Computed values

formula	symmetry	system	theory	remark	result	experiment
La₄GeSb₂Se	No. 10	-	r²SCAN+rVV10	-	volume-specific absorption cross-section σ_abs/V of a small sphere in H₂O (400–700 nm) 13 μm²/μm³; volume-specific absorption cross-section σ_abs/V of a small sphere in H₂O (700–1350 nm) 6.8 μm²/μm³	-
Fe₃V₂Ge₂	No. 160	-	DFT-r2SCAN	-	magnetic moment 0.00 μB per atom	-
iron(II,III) oxide (Fe₃O₄)	No. 76	-	r²SCAN+U	-	heat of formation -1.66 eV atom⁻¹	Fe3O4 (α, Fd-3m): formation enthalpy -267.9 kcal/mol (298 K)
hafnium aluminum silicon oxide glass (Al/(Hf+Al+Si) = 0.27, Si/(Hf+Al+Si) = 0.2)	-	-	r²SCAN+rVV10	a learned potential made the glass	high-frequency dielectric constant 3.48; relative permittivity εr (static) 12.1	-
RuCrZrTa	No. 99	-	DFT-r2SCAN	-	magnetic moment 0.20 μB per atom	-
LaPuH5	Cc	-	DFT-r2SCAN	-	energy above the ground-state hull 7 meV per atom; E_coh 3.35 eV atom⁻¹; D_calc 7.81 g/cm³; spin-orbit-corrected formation energy per atom -0.644 eV atom⁻¹	-
VMg₃O₄	No. 65	(010)-oriented surface, Mg₂O₂-terminated, with MgVO₂ beneath, from the bulk band edges	DFT-HSE06	-	E_vac − E_VBM 2.93 eV	-
Fe₂Tl₃Cl₉	No. 164	-	r²SCAN+U+rVV10	-	volume per atom 24.6 Å³/atom	-
HgAgKBr₅	No. 15	-	r²SCAN+rVV10	-	heat of formation -0.78 eV atom⁻¹	-
TiIr2Co3Al2	P-4m2	-	DFT-PBEsol	-	density of states N(E) averaged over approximately EF ± 0.4 eV 0.750 states/eV per atom; near-EF spin polarization -42.72 %; largest local magnetic moment (spin contribution) 1.472 μB	-
NbMo2	I4/mmm	-	DFT-r2SCAN	-	heat of formation -0.11 eV atom⁻¹	-
tetragonal Cu₂ZnSnS₄(100)/monoclinic Y₂MoO₆(100) interface	-	-	r²SCAN+rVV10	-	work of separation W_sep 1.17 J m⁻²; shortest film–substrate distance 1.93 Å; interface dipole Δ 0.38 eV	-
Ga₄Ir₃	No. 166	-	DFT-r2SCAN	-	ħω_p (intraband, unscreened) 5.33 eV; lowest bare plasma energy over all polarisations 3.90 eV; lowest plasmon frequency 20.43 eV; solar-weighted absorptance of an optically thick sample 42 %; visible light transmittance of a 10 nm film 27 %; width of the hyperbolic frequency range 0.00 eV	-
PbMoTiC	No. 186	-	DFT-PBEsol	without LO-TO splitting	ω_max(Γ) 671 cm⁻¹	-
Cd₂Pb₄S₃Se₃	No. 12	uniaxially strained by +1.5% along [010]	DFT-r2SCAN	-	lowest optical-branch frequency at the BZ center (negative for an imaginary mode) -37.18 cm⁻¹	-
Pt₄Co₃Fe₂	No. 12	(001)-oriented surface, 7.5 Å thick film	PBEsol+SOC	-	magnetic moment 1.45 μB per atom	-
Sr2PtBr8	C2/m	-	DFT-HSE06	-	computed minimum direct band gap 2.35 eV; computed Eg (with SOC) 2.14 eV; computed lowest direct energy gap with spin–orbit effects 2.33 eV	-
C₁₄H₂₆CuO₂₀S₂	No. 2	-	r²SCAN+rVV10 shifted to the HSE06 gap	-	direct absorption onset at α = 1 μm⁻¹ 5.16 eV; computed excess of the optical onset over the energy gap 1.67 eV; direct absorption onset at α = 10 μm⁻¹ 5.25 eV; linear absorption coefficient (direct transitions, 589 nm) 0.00 per μm; photovoltaic efficiency limit of a 0.5 μm film from direct optical transitions 0.1 %	-
orthorhombic SrCaSi(100)/orthorhombic BeSiN₂(010) interface	-	-	r²SCAN+rVV10	-	work of separation W_sep 1.59 J m⁻²; shortest film–substrate distance 2.37 Å; interface dipole Δ -2.14 eV	-
BOYS (Sr₃Y(BO₃)₃)	No. 148	-	DFT-r2SCAN	-	volume per atom 13.0 Å³/atom	-
Ir₃NiSi₂	No. 115	-	DFT-r2SCAN	-	reflectivity (450 nm) 49 %; reflectivity (550 nm) 61 %; reflectivity (633 nm) 66 %; reflectivity (650 nm) 67 %	-
Al₂PtIr	No. 67	-	DFT-HSE06	-	transverse sound velocity vt of the polycrystalline aggregate 2.632 km s⁻¹; Debye temperature (elastic) 362.7 K	-
Ru₂YSiC	No. 63	-	DFT-r2SCAN	-	magnetic moment 0.00 μB per atom	-
PuLi₂K₂S₄	No. 12	-	DFT-r2SCAN	-	magnetic moment 0.00 μB per atom	-